First-principles data

Formula & Symmetry & Functional & Formation enthalpy [eV atom⁻¹] \\
\hline
Li2Ca2SbBi & P-6m2 & optB88-vdW & -0.95 \\